[r2SCAN with HSE06 band edges] barium magnesium gallium phosphide (Ba₂MgGa₂P₄) in No. 12, Ba-on-Mg antisite defect (BaMg), in the growth that favours it most (remark: further charges may be stable): formation energy in the +2 charge state with the Fermi level at the valence band maximum = -0.04 eV, formation energy in the 0 charge state with the Fermi level at the valence band maximum = 0.92 eV
[r2SCAN+rVV10 with HSE06 band edges] monoclinic Li2In2SiSe6 in Cc, Sm substitutional on In, Wyck. 4a, frac. coords. 0.34 0.07 0.01, most defect-favoring growth limit: formation energy in the +1 charge state with the Fermi level at the valence band maximum = 0.41 eV, formation energy in the 0 charge state with the Fermi level at the valence band maximum = 0.66 eV
[r2SCAN with HSE06 band edges] Zn₅TeSe₄ in No. 119, vanadium replacing Zn, site 4e at 0 0 0.19, in the growth that favours it most: formation energy in the +2 charge state with the Fermi level at the valence band maximum = 0.36 eV, formation energy in the +1 charge state with the Fermi level at the valence band maximum = 0.11 eV, formation energy in the 0 charge state with the Fermi level at the valence band maximum = 1.17 eV, formation energy in the -1 charge state with the Fermi level at the valence band maximum = 3.66 eV
[r2SCAN with HSE06 band edges] Na5Nd4Si4O16F in I-4, Cl on O's site, site 8g at 0.11 0.38 0.03, in the growth that favours it most: formation energy in the +1 charge state with the Fermi level at the valence band maximum = -2.03 eV, formation energy in the 0 charge state with the Fermi level at the valence band maximum = 3.23 eV, formation energy in the -1 charge state with the Fermi level at the valence band maximum = 8.14 eV
[r2SCAN+rVV10 with HSE06 band edges] Pt2SnS6 in C2/m, Sn on Pt's site, in the growth that favours it most: formation energy in the 0 charge state with the Fermi level at the valence band maximum = 0.15 eV
[r2SCAN with HSE06 band edges] H-type lanthanum disilicate, H interstitial defect (Hᵢ), in the growth that favours it most: formation energy in the +1 charge state with the Fermi level at the valence band maximum = -2.49 eV, formation energy in the -1 charge state with the Fermi level at the valence band maximum = 5.92 eV
[r2SCAN with HSE06 band edges] CaAl2O4 in P21/c, Ho on Ca's site, site 4e at 0.47 0.24 0.15, in the growth that favours it most (remark: further charges may be stable): formation energy in the +1 charge state with the Fermi level at the valence band maximum = -3.94 eV, formation energy in the 0 charge state with the Fermi level at the valence band maximum = 1.86 eV, formation energy in the -1 charge state with the Fermi level at the valence band maximum = 8.57 eV
[r2SCAN+rVV10 with HSE06 band edges] C₁₇H₁₇NO₄Zn in No. 5, C monovacancy (VC), site 4c at 0.02 0.75 0.28, in equilibrium with the phases into which the crystal would decompose: formation energy in the 0 charge state with the Fermi level at the valence band maximum = 0.76 eV, formation energy in the -1 charge state with the Fermi level at the valence band maximum = 5.99 eV, formation energy in the -2 charge state with the Fermi level at the valence band maximum = 11.70 eV